Q: What does DD-r2SCANH with spin-orbit coupling give for ZnAlSiN3 (space group Cm)?
A: The DD-r2SCANH minimum direct gap minus fundamental gap is 0.07 eV.

Task: estimate the r2SCAN+rVV10 result for BaSrOTe (space group P4/nmm, No. 129).
Answer: B/G 2.22, longitudinal wave velocity 3.67 km s⁻¹, shear-wave speed cs 1.94 km s⁻¹, mean acoustic wave velocity 2.17 km s⁻¹, Debye temperature TD 210 K and minimum lattice thermal conductivity κ_min 0.44 W m-1 K-1

Q: What does r2SCAN+rVV10 give for C4H8N10O6 (space group P2_1/c, No. 14)?
A: The formation energy is -0.27 eV/atom.

Task: estimate the r2SCAN + SOC result for RbKCu4P2 (space group I-4m2, No. 119).
Answer: r2SCAN Eg w/ SOC 0.82 eV

Q: What does GGA-PBEsol give for Sc5Pd2Ga5(103) surface (space group Immm, No. 71)?
A: The surface formation energy is 1.49 J m-2.

Task: estimate the r²SCAN result for W8NbMo (space group P-1).
Answer: lowest q = 0 optical phonon frequency ν_opt (minus sign if imaginary) 138.3 cm-1

Task: estimate the GGA-PBEsol result for KCuO (space group I4/mmm, No. 139).
Answer: calculated bandgap 1.21 eV

Task: estimate the r2SCAN+rVV10 result for Ba2ZnBi3 (space group Pmm2).
Answer: mean atomic volume 36.8 Å^3/atom

Task: estimate the r2SCAN, with independent particles result for Rh2Se3 (space group Pbcn, No. 60) (gap: HSE06).
Answer: absorber thickness for OD = 3 at λ = 193 nm 90 nm, Re(ñ) of the film at 193 nm 1.52 and k (film, λ = 193 nm) 1.21

Task: estimate the r²SCAN result for Sc5TiCo6 (space group Cmmm).
Answer: μ_Ti -0.70 μ_B

Q: What does r2SCAN+rVV10 give for AgS (space group C2/m, No. 12)?
A: The density is 5.60 g/cm3, the decomposition energy (negative if stable) is 154 meV atom⁻¹, the cohesive energy of the solid is 3.06 eV/atom and the DOS at the Fermi level is 0.17 per eV per atom.

Q: What does RPA@r2SCAN give for Pd3Al (space group Fm-3m, No. 225)?
A: The structural energy difference relative to the Pm-3m form is 24.08 meV atom⁻¹.

Q: What does HSE give for the La 3d5/2 core level of X1-La2SiO5?
A: The BE relative to the VBM is 826.98 eV.

Q: What does mBEEF give for a (0001) thin film of Nb4W3 (about 13 Å thick ({111} on the underlying cubic axes), with V for the outermost W) (remark: doubtful: the result may owe much to the strain of another method's geometry)?
A: The total magnetic moment per atom is 0.25 μB per atom.

Task: estimate the r2SCAN + SOC result for Hf2FeIr (space group P4/mmm, No. 123).
Answer: m_orb(Fe) for M ∥ c 0.035 μ_B, μ_orb of Fe (spins ∥ [110]) 0.021 μ_B and μ_orb of Ir (spins ∥ [110]) 0.037 μ_B

Q: What does r²SCAN give for ZrTa4Ru5 (space group P4/mmm, No. 123)?
A: The mean atomic volume is 16.1 Å^3/atom.

Task: estimate the HSE result for FeCrTeO6 (space group P4_2nm, No. 102).
Answer: calculated bandgap 2.84 eV

Q: What does r2SCAN with HSE06 band edges give for a manganese dopant on a lead site in Pb5O4(SO4) (space group P2_1/c, No. 14) (site 4e at 0.38 0.06 0.62) (remark: further charges may be stable)?
A: The transition level ε(+2/+1) measured from the VBM is 0.80 eV and the transition level ε(+2/+1) measured down from the CBM is 2.65 eV.

Q: What does r2SCAN+rVV10 give for FeRh2In (space group P4/mmm, No. 123)?
A: The electronic density of states near the Fermi level (within about 0.2 eV) is 0.564 states/eV per atom, the average electron speed at the Fermi level is 3.444 10⁵ m/s, the spin polarization near EF is -42.47 % and the maximum spin magnetic moment on a single atom is 3.415 μ_B.

Q: What does r²SCAN give for Ta3Zn3N (space group Fd-3m)?
A: The magnitude of e²qQ/h at the N site is 0.068 MHz and the highest N NQR frequency is 0.051 MHz.

Task: estimate the r²SCAN result for LiGaSeS (space group Cc, No. 9).
Answer: magnitude of e²qQ/h at the S site 17.5 MHz and highest S NQR frequency 9.88 MHz

Task: estimate the r²SCAN result for Sc3HfZr (space group C2/m, No. 12).
Answer: incompressibility 68 GPa

Task: estimate the r2SCAN+rVV10 with HSE06 band edges result for Ni2Si(001) on B6O(01-12) (remark: this method failed a lab check: a barrier's change between two metals on one substrate).
Answer: φBn 1.18 eV and φBp 1.62 eV

Q: What does r2SCAN+rVV10 give for C9H24Ga2N2 (space group P2/c, No. 13)?
A: The number of electrons in occupied 4p states per Ga atom is 1.3, the DOS-weighted average of E − E_VBM over occupied Ga 4p states is -2.01 eV, the number of electrons in occupied 2p states per C atom is 3.3 and the DOS-weighted average of E − E_VBM over occupied C 2p states is -3.57 eV.

Q: What does r2SCAN shifted to the HSE06 gap give for Na4GeO4 (space group P-1, No. 2)?
A: The direct absorption edge (α = 1 μm⁻¹) is 4.92 eV, the calculated optical absorption onset relative to Eg is 0.26 eV, the direct absorption edge (α = 10 μm⁻¹) is 5.34 eV, the α_direct at λ = 589 nm is 0.00 per μm and the maximum theoretical PV efficiency for a 0.5-micrometer-thick absorber (direct absorption only) is 0.0 %.

Task: estimate the r2SCAN+rVV10 result for a film of Sr2TiO4(001) on BaTe(100).
Answer: work of interfacial separation 0.46 J m-2, minimum atom–atom distance between film and substrate 2.64 Å and interface dipole potential step ΔV -1.01 eV

Q: What does r²SCAN give for NbMnP (space group P-62m, No. 189)?
A: The ρ × λ (worst axis) is 28.4 ×10⁻¹⁶ Ω m² and the current spin polarisation P is 9 %.

Q: What does r²SCAN give for the neutral iron vacancy in FeGaGe (space group Fddd, No. 70) (Fe-rich)?
A: The unrelaxed formation energy E_f is 1.24 eV and the net magnetic moment change Δμ is 1.4 μ_B.

Q: What does r2SCAN+rVV10 give for Rb2PoAt6 (space group I4/m, No. 87)?
A: The calculated min. direct gap is 1.61 eV, the calculated band gap with SOC is 0.43 eV and the calculated min. direct gap (incl. SOC) is 0.46 eV.

Task: estimate the optB86b-vdW result for Si2H7N3O2 (space group P-1) (remark: doubtful).
Answer: reciprocal of the direction-averaged inverse hole effective mass 7.884 m0

Q: What does HSE06 + SOC give for valence-band holes in wurtzite BAs (space group P6_3mc, No. 186)?
A: The (S²σ/τ)_max at T = 300 K subject to abs(S) ≥ 100 μV/K is 3.2 ×10¹⁰ W/(m K² s) and the (S²σ/τ)_max at T = 900 K subject to abs(S) ≥ 100 μV/K is 26 ×10¹⁰ W/(m K² s).

Task: estimate the HSEsol+SOC result for YPb2 (space group Cmcm, No. 63) (+1.5% biaxial strain in the (100) plane).
Answer: calculated bandgap 0.00 eV